Simulation summary

LiAuSn intermetallic (space group P63/mmc) by DFT (r2SCAN) -> total solar absorptance of a smooth, flat surface 30 %, plasmonic quality factor −ε1/ε2 at 633 nm 0.40, reflectivity R(λ = 633 nm) 66 %, daylight transmittance at a film thickness of 10 nm 20 %
Co3Al2Si4 (space group P-3m1) by DFT (r2SCAN) -> total solar absorptance of a smooth, flat surface 37 %, plasmonic quality factor −ε1/ε2 at 633 nm 0.66, reflectivity R(λ = 633 nm) 60 %, daylight transmittance at a film thickness of 10 nm 44 %, reflectance difference between polarizations at 633 nm 1 points, principal plasma energy ratio ħω_p,mid/ħω_p,max 1
PdPS (palladium phosphide sulfide) (space group P213) by DFT (r2SCAN) -> total solar absorptance of a smooth, flat surface 50 %, plasmonic quality factor −ε1/ε2 at 633 nm 0.00, reflectivity R(λ = 633 nm) 38 %
LiGaAl intermetallic (space group Cmmm) by DFT (r2SCAN) -> total solar absorptance of a smooth, flat surface 22 %, plasmonic quality factor −ε1/ε2 at 250 nm 2.19, reflectivity R(λ = 250 nm) 77 %, daylight transmittance at a film thickness of 10 nm 14 %, reflectance difference between polarizations at 250 nm 7 points
MoI2F6 (space group Fmm2) by DFT (r2SCAN) -> total solar absorptance of a smooth, flat surface 70 %, plasmonic quality factor −ε1/ε2 at 633 nm 0.00, reflectivity R(λ = 633 nm) 15 %, reflectance difference between polarizations at 633 nm 28 points
YSbTe (space group P4/nmm) by DFT (r2SCAN) -> total solar absorptance of a smooth, flat surface 51 %, plasmonic quality factor −ε1/ε2 at 633 nm 0.00, reflectivity R(λ = 633 nm) 37 %, daylight transmittance at a film thickness of 10 nm 50 %
Li3CuZn5 intermetallic (space group P-3m1) by DFT (r2SCAN) -> total solar absorptance of a smooth, flat surface 23 %, plasmonic quality factor −ε1/ε2 at 300 nm 1.26, reflectivity R(λ = 300 nm) 64 %, daylight transmittance at a film thickness of 10 nm 27 %, reflectance difference between polarizations at 300 nm 4 points, principal plasma energy ratio ħω_p,mid/ħω_p,max 0.95
Nb5Se4 (space group I4/m) by DFT (r2SCAN) -> total solar absorptance of a smooth, flat surface 44 %, daylight transmittance at a film thickness of 200 nm 0.0 %, reflectivity R(λ = 633 nm) 53 %, plasmonic quality factor −ε1/ε2 at 633 nm 0.00, reflectance difference between polarizations at 633 nm 7 points
MgRh6Ir intermetallic (space group Fm-3m) by DFT (r2SCAN) -> total solar absorptance of a smooth, flat surface 18 %, plasmonic quality factor −ε1/ε2 at 633 nm 1.34, reflectivity R(λ = 633 nm) 83 %, daylight transmittance at a film thickness of 10 nm 14 %, reflectance difference between polarizations at 633 nm 0 points, principal plasma energy ratio ħω_p,mid/ħω_p,max 1
NiTe2 (nickel ditelluride) (space group Pa-3), wavelength: 250, thickness: 10 by DFT (r2SCAN) -> total solar absorptance of a smooth, flat surface 45 %, daylight transmittance at a film thickness of 10 nm 22 %, width of the photon-energy interval showing hyperbolic behaviour 0.00 eV, reflectance difference between polarizations at 250 nm 1 points
platinum antimonide Pt3Sb2 (space group Ibam) by DFT (r2SCAN) -> total solar absorptance of a smooth, flat surface 41 %, plasmonic quality factor −ε1/ε2 at 633 nm 0.22, reflectivity R(λ = 633 nm) 58 %, daylight transmittance at a film thickness of 10 nm 24 %
lithium aluminum boride Li2AlB4 (space group R-3m) by DFT (r2SCAN) -> total solar absorptance of a smooth, flat surface 45 %, plasmonic quality factor −ε1/ε2 at 555 nm 0.00, reflectivity R(λ = 555 nm) 40 %, reflectance difference between polarizations at 555 nm 5 points, principal plasma energy ratio ħω_p,mid/ħω_p,max 1
SrInSn2 intermetallic (space group P4/mmm) by DFT (r2SCAN) -> total solar absorptance of a smooth, flat surface 20 %, plasmonic quality factor −ε1/ε2 at 532 nm 1.19, reflectivity R(λ = 532 nm) 75 %, daylight transmittance at a film thickness of 10 nm 22 %, reflectance difference between polarizations at 532 nm 14 points
LiCu2Al (space group Fm-3m) by DFT (r2SCAN) -> total solar absorptance of a smooth, flat surface 20 %, plasmonic quality factor −ε1/ε2 at 633 nm 3.22, reflectivity R(λ = 633 nm) 85 %, daylight transmittance at a film thickness of 10 nm 56 %, reflectance difference between polarizations at 633 nm 0 points, imaginary part of the interband dielectric function averaged over 800–2500 nm 13.0
Li2ZnGe3 (space group Pmn21) by DFT (r2SCAN) -> total solar absorptance of a smooth, flat surface 51 %, plasmonic quality factor −ε1/ε2 at 250 nm 0.94, reflectivity R(λ = 250 nm) 66 %, daylight transmittance at a film thickness of 10 nm 14 %, reflectance difference between polarizations at 250 nm 1 points, principal plasma energy ratio ħω_p,mid/ħω_p,max 0.63
CsAu3 (space group R-3m) by DFT (r2SCAN) -> total solar absorptance of a smooth, flat surface 42 %, plasmonic quality factor −ε1/ε2 at 555 nm 1.04, reflectivity R(λ = 555 nm) 51 %, reflectance difference between polarizations at 555 nm 59 points
yttrium platinum silicide YPtSi (space group Pnma) by DFT (r2SCAN) -> total solar absorptance of a smooth, flat surface 49 %, plasmonic quality factor −ε1/ε2 at 633 nm 0.00, reflectivity R(λ = 633 nm) 44 %, daylight transmittance at a film thickness of 10 nm 35 %
SrBi3 intermetallic (space group Pm-3m) by DFT (r2SCAN) -> total solar absorptance of a smooth, flat surface 23 %, plasmonic quality factor −ε1/ε2 at 633 nm 1.30, reflectivity R(λ = 633 nm) 78 %, luminous transmittance T_lum at a film thickness of 10 nm 24 %
Ni2SbTe (space group P-6m2) by r2SCAN+rVV10 -> total solar absorptance of a smooth, flat surface 34 %, plasmonic quality factor −ε1/ε2 at 800 nm 0.86
CaZn3Ga2 intermetallic (space group P6/mmm) by DFT (r2SCAN) -> total solar absorptance of a smooth, flat surface 28 %, plasmonic quality factor −ε1/ε2 at 633 nm 0.58, reflectivity R(λ = 633 nm) 73 %, daylight transmittance at a film thickness of 10 nm 15 %
half-Heusler ZrPdBi by DFT (r2SCAN) -> total solar absorptance of a smooth, flat surface 54 %, plasmonic quality factor −ε1/ε2 at 633 nm 0.00, reflectivity R(λ = 633 nm) 42 %, daylight transmittance at a film thickness of 10 nm 28 %
lithium zinc germanide Li7Zn5Ge3 (space group P3m1) by DFT (r2SCAN) -> total solar absorptance of a smooth, flat surface 44 %, plasmonic quality factor −ε1/ε2 at 633 nm 0.00, reflectivity R(λ = 633 nm) 54 %, daylight transmittance at a film thickness of 10 nm 20 %, reflectance difference between polarizations at 633 nm 3 points, principal plasma energy ratio ħω_p,mid/ħω_p,max 1
lutetium osmium silicide LuOsSi (space group Pnma) by DFT (r2SCAN) -> total solar absorptance of a smooth, flat surface 51 %, plasmonic quality factor −ε1/ε2 at 633 nm 0.00, reflectivity R(λ = 633 nm) 45 %, daylight transmittance at a film thickness of 10 nm 30 %
milotaite (PdSbSe) by DFT (r2SCAN) -> total solar absorptance of a smooth, flat surface 47 %, plasmonic quality factor −ε1/ε2 at 633 nm 0.00, reflectivity R(λ = 633 nm) 47 %, daylight transmittance at a film thickness of 10 nm 29 %, reflectance difference between polarizations at 633 nm 0 points, imaginary part of the interband dielectric function averaged over 800–2500 nm 33.1